DFT results

orthorhombic V₃C₂ [#70] / r2SCAN / unit cell volume (Z = 16): 821.6 Å³
cubic LiBC₄N₄ (lithium tetracyanoborate) [#215] / PBE / unit cell volume: 170.1 Å³ / number of atoms in the cell: 10
tetragonal MgSc₂ZrN₄ [#121] / PBEsol / unit cell volume (16 atoms): 227.0 Å³
Ca2PF [R-3m] / r2SCAN / unit cell volume (hexagonal axes): 250.1 Å³ / number of formula units Z: 3
orthorhombic La₄Zn₄Si₃Ge [#44] / r2SCAN / unit cell volume (24 atoms): 544.3 Å³
monoclinic MgH₂SO₅ [#15] / SevenNet-l3i5 (machine-learned potential) / unit cell volume (Z = 4): 370.2 Å³
tetragonal MnFe₂P₂ [#139] / r2SCAN / unit cell volume (10 atoms): 122.4 Å³ / volume per atom: 12.24 Å³
monoclinic ZrTiN [#12] / PBEsol / unit cell volume (12 atoms): 168.4 Å³ / volume per atom: 14.03 Å³
orthorhombic lead chloride / r2SCANh / unit cell volume (12 atoms): 320.4 Å³
trigonal Sc₄Sb₂BiP [#164] / HSE06 / unit cell volume: 192.1 Å³ / number of formula units Z: 1 / volume per atom: 24.02 Å³
tetragonal SrPd₂As₂ [#139] / PBEsol / unit cell volume: 193.8 Å³ / number of formula units Z: 2 / volume per atom: 19.38 Å³
tetragonal TiTaGe [#139] / SOGGA11 / unit cell volume (Z = 4): 213.8 Å³
HfZrTi2N4 [I4/mmm] / SevenNet-l3i5 (machine-learned potential) / unit cell volume: 174.8 Å³ / number of formula units Z: 2
tetragonal GaSnTe₂ [#123] / PBEsol / unit cell volume (4 atoms): 111.8 Å³ / volume per atom: 27.96 Å³
trigonal SrHfSb₂O₈ [#164] / PBEsol / unit cell volume (12 atoms): 200.9 Å³
InTlF6 [R-3] / PBEsol / unit cell volume (hexagonal axes, Z = 3): 374.9 Å³ / volume per atom: 15.62 Å³
C15 CaPd₂ [#227] / PBE / unit cell volume: 463.8 Å³ / number of atoms in the cell: 24
orthorhombic Sr₅In₂Bi₆ [#55] / r2SCAN+rVV10 / unit cell volume: 921.7 Å³ / number of atoms in the cell: 26
KNO3 [P63/mmc] / r2SCAN / unit cell volume: 154.3 Å³ / number of atoms in the cell: 10
B2 YCu / PBE / unit cell volume (2 atoms): 41.92 Å³ / volume per atom: 20.96 Å³
HfPt6Zn5 [Cmmm] / r2SCAN / unit cell volume (Z = 2): 355.0 Å³ / volume per atom: 14.79 Å³
Ni6Sn4InBi [Amm2] / SevenNet-l3i5 (machine-learned potential) / unit cell volume: 429.1 Å³ / number of formula units Z: 2
TaGe [P63/mmc] / MACE-MPA-0 (machine-learned potential) / unit cell volume: 87.25 Å³ / number of formula units Z: 2 / volume per atom: 21.81 Å³
tetragonal MoPt₆Au [#123] / r2SCAN / unit cell volume (Z = 1): 124.1 Å³
NiAs-type BaO [P63/mmc] / B1WC / unit cell volume (Z = 2): 78.99 Å³
monoclinic SnMoSe₄ [#10] / LDA / unit cell volume (6 atoms): 133.1 Å³ / volume per atom: 22.18 Å³
tetragonal Rb₂Ca₂AsSb [#99] / PBEsol+D3(BJ) / unit cell volume: 208.3 Å³ / number of formula units Z: 1
tetragonal CaPt₂GaSi [#129] / WC / unit cell volume (10 atoms): 179.2 Å³
rhombohedral Ag₆TeS₆ [#166] / HISS / unit cell volume (hexagonal axes, Z = 3): 828.8 Å³
normal spinel magnesium orthotitanate / PET-OMat-S (machine-learned potential) / unit cell volume: 607.5 Å³ / number of formula units Z: 8
cubic uranium dioxide / HSEsol / unit cell volume (Z = 4): 159.0 Å³
monoclinic PtPdCo₂Si₄ [#6] / PBE / unit cell volume: 107.9 Å³ / number of atoms in the cell: 8